rhombohedral CFNa$_3$O$_3$ (space group R-3c) by r2SCAN meta-GGA → magnetic moment per formula unit 0.00 μB
orthorhombic Br$_4$FeLi (space group Cmmm) by WC → magnetic moment per formula unit 0.00 μB